Simulation summary

Q: What does r2SCAN meta-GGA give for Al2Au2MgBa [P-3m1]?
A: The stiffness matrix element C11 is 136 GPa, the stiffness matrix element C12 is 56.2 GPa, the stiffness matrix element C13 is 28.2 GPa, the stiffness matrix element C33 is 104 GPa, the stiffness matrix element C44 is 23.5 GPa and the stiffness matrix element C14 is 0.7 GPa.

Q: What does r2SCAN meta-GGA give for tribarium silicate (Ba3SiO5) [P-43m]?
A: The stiffness matrix element C11 is 114 GPa, the stiffness matrix element C12 is 65.4 GPa and the stiffness matrix element C44 is 37.3 GPa.

Task: estimate the r2SCAN meta-GGA result for Zn2Au4Cu3 [C2/m].
Answer: stiffness matrix element C11 190 GPa, stiffness matrix element C12 136 GPa, stiffness matrix element C13 114 GPa, stiffness matrix element C22 185 GPa, stiffness matrix element C23 135 GPa and stiffness matrix element C33 197 GPa

Task: estimate the r2SCAN meta-GGA result for Mg2Si5N8 [Cc].
Answer: stiffness matrix element C11 321 GPa, stiffness matrix element C12 107 GPa, stiffness matrix element C13 89.7 GPa, stiffness matrix element C22 312 GPa, stiffness matrix element C23 75.3 GPa and stiffness matrix element C33 315 GPa

Task: estimate the r2SCAN meta-GGA result for Ni3MnSc2 [P6_3/mmc].
Answer: stiffness matrix element C11 234 GPa, stiffness matrix element C12 69.0 GPa, stiffness matrix element C13 78.7 GPa, stiffness matrix element C33 245 GPa and stiffness matrix element C44 45.1 GPa

Task: estimate the r²SCAN+U result for Ni3Cs4F10 [Cmce].
Answer: stiffness matrix element C11 67.9 GPa, stiffness matrix element C12 27.0 GPa, stiffness matrix element C13 26.0 GPa, stiffness matrix element C22 64.2 GPa, stiffness matrix element C23 26.9 GPa and stiffness matrix element C33 64.7 GPa

Q: What does r2SCAN meta-GGA give for Sr2Mo2N5 [Pmm2]?
A: The stiffness matrix element C44 is 53.3 GPa, the stiffness matrix element C55 is 58.9 GPa and the stiffness matrix element C66 is 42.0 GPa.

Task: estimate the r2SCAN meta-GGA result for SrMgF4 [P21/c] (remark: elastically unstable).
Answer: stiffness matrix element C46 -10.8 GPa